Calculated properties

PBEsol predicts that BaInGeH [P3m1, trigonal] (fixed SrInGeH cell) has a lowest Γ-point phonon frequency excluding acoustic modes (imaginary reported as negative) of 106.7 cm⁻¹.

PBEsol predicts that BaAl2Te2Se2 [Pnc2, orthorhombic] has a lowest Γ-point phonon frequency excluding acoustic modes (imaginary reported as negative) of 28.28 cm⁻¹, an average high-frequency dielectric constant of 6.367 and a static refractive index n(0) averaged over directions of 2.523.

PBEsol predicts that α′-Ga2S3 [Cc, monoclinic] (-1% uniaxial strain parallel to [010]) has a lowest Γ-point phonon frequency excluding acoustic modes (imaginary reported as negative) of 67.29 cm⁻¹.

r2SCAN gives Pb2Zn3Se3Te2 [R3m, rhombohedral] (fixed Cd2Zn3Se3Te2 cell) a lowest Γ-point phonon frequency excluding acoustic modes (imaginary reported as negative) of -38.61 cm⁻¹.

HSE06+D3 gives Ca2In2S5 [P-3m1] (+1.6% biaxial strain in the (0001) plane, other dimensions held) a lowest Γ-point phonon frequency excluding acoustic modes (imaginary reported as negative) of 26.37 cm⁻¹.

PBEsol predicts that Li2SnO3 [Cmmm, orthorhombic] has a lowest Γ-point phonon frequency excluding acoustic modes (imaginary reported as negative) of 225.9 cm⁻¹.

PBEsol gives LaHgAsO [P4/nmm] a lowest Γ-point phonon frequency excluding acoustic modes (imaginary reported as negative) of 36.93 cm⁻¹.

r2SCAN predicts that CaSnS2 [P4/mmm] has a lowest Γ-point phonon frequency excluding acoustic modes (imaginary reported as negative) of -64.30 cm⁻¹.

r2SCAN gives CaS3 [Aea2, orthorhombic] (-2.25% equibiaxial strain in (001)) a lowest Γ-point phonon frequency excluding acoustic modes (imaginary reported as negative) of 42.99 cm⁻¹.

MACE-MPA-0 (machine-learned potential) gives Zn5CdS2Se4 [P1] a lowest Γ-point phonon frequency excluding acoustic modes (imaginary reported as negative) of 52.30 cm⁻¹.

r2SCAN predicts that ordered W0.8Mo0.2 [Fmmm, orthorhombic] (under uniaxial strain of +2.4% in the [010] direction, other dimensions fixed) has a lowest Γ-point phonon frequency excluding acoustic modes (imaginary reported as negative) of 80.57 cm⁻¹.

PBEsol predicts that SrMgSSe [R3m, rhombohedral] has a lowest Γ-point phonon frequency excluding acoustic modes (imaginary reported as negative) of 118.1 cm⁻¹, an average high-frequency dielectric constant of 5.762, a static refractive index n(0) averaged over directions of 2.400 and a birefringence Δn (ne − no) of 0.013.